DFT results

Cd4Zn4Se7Te (P3m1) was studied in HSE12, where its computed widest gap near the Fermi level equals 1.043 eV and its computed gap between filled and empty levels equals 1.043 eV.
rhombohedral LaAgSeTe (R-3m) was studied in r²SCAN-L, where its computed widest gap near the Fermi level equals 1.702 eV and its computed gap between filled and empty levels equals 1.702 eV.
Within HSE06 hybrid DFT, PdSnS (P213) is found to have a computed widest gap near the Fermi level of 0.344 eV and a computed gap between filled and empty levels of 0.344 eV.
Within DFT-LDA, V(Si)^{0} (site 1 of 3) in monoclinic Ge3Si3N8 (Cc) (supercell size: 28 atoms) is found to have a computed widest gap near the Fermi level of 2.648 eV and a computed gap between filled and empty levels of 0.000 eV.
triclinic In4Al3P4As3 (P1) was studied in vdW-DF2, where its computed widest gap near the Fermi level equals 0.212 eV and its computed gap between filled and empty levels equals 0.212 eV.
orthorhombic MgVO3 (Cmcm) was studied in DD-PBE0 (remark: doubtful), where its computed widest gap near the Fermi level equals 5.076 eV.
A neutral S-on-Te antisite (site 2 of 3) in Ga8Te3Se4S (Pm) (32-atom cell) was studied in DFT-LDA, where its computed widest gap near the Fermi level equals 0.477 eV and its computed gap between filled and empty levels equals 0.477 eV.
Within DD-PBE0, monoclinic Na2ZnGeO4 (Pc) is found to have a computed widest gap near the Fermi level of 6.284 eV and a computed gap between filled and empty levels of 6.284 eV.